Task: estimate the r2SCAN+rVV10 result for tetragonal cesium calcium ytterbium phosphide Cs2CaYbP2 (P-4m2).
Answer: real part ε1 of the complex permittivity for 633 nm light 6.2 and dielectric loss factor ε″ at 633 nm wavelength 0.67

Q: What does DFT (r2SCAN) give for cubic barium niobium sulfide BaNbS3 (Pm-3m)?
A: The real part ε1 of the complex permittivity for 633 nm light is 8.0 and the dielectric loss factor ε″ at 633 nm wavelength is 2.5.

Q: What does DFT (r2SCAN) give for Li2Ca2Ta3O10 (I4/mmm)?
A: The real part ε1 of the complex permittivity for 633 nm light is 2.1 and the dielectric loss factor ε″ at 633 nm wavelength is 0.16.

Task: estimate the r2SCAN+rVV10 result for AgMg2GeTe4 (I-42m).
Answer: real part ε1 of the complex permittivity for 633 nm light 8.1 and dielectric loss factor ε″ at 633 nm wavelength 4.6